First-principles data

YGaO3 in R32 by PET-MAD-S 1.6 (machine-learned potential) => conventional cell volume (hexagonal axes, Z = 6) 361.5 Å³
RbAgMgCl4 in I4mm by rSCAN => conventional cell volume (Z = 2) 370.9 Å³, volume per atom 26.49 Å³
SnS2 in P42/nmc by LDA+SOC => conventional cell volume 143.9 Å³, number of formula units Z 2
AgInSe2 in R3m by DFT (LDA) => conventional cell volume (hexagonal axes) 326.3 Å³, number of formula units Z 3
Ga6P2As3Sb in Pmm2 by DFT-PBEsol => conventional cell volume 271.6 Å³, number of formula units Z 1
Ba8ZnGa2 in C2/m by DFT-PBEsol => conventional cell volume 878.4 Å³, number of atoms in the cell 22
Ba2Sc2O5 in P21/c by DFT-r2SCAN => conventional cell volume 394.8 Å³, number of formula units Z 2
CoPd5 in C2/m by DFT-r2SCAN => conventional cell volume 174.0 Å³, number of atoms in the cell 12
Ba2Se3S in P1 by optB88-vdW => conventional cell volume 199.2 Å³, number of formula units Z 1
Cr6PdPtN2 in Fm-3m by MACE-MPA-0 (machine-learned potential) => conventional cell volume 449.9 Å³, number of formula units Z 4
LiSrAlF6 in P-31c by SCAN => conventional cell volume 225.2 Å³, number of formula units Z 2
Mn3Ge in Pm-3m by DFT-PBEsol => conventional cell volume (4 atoms) 46.39 Å³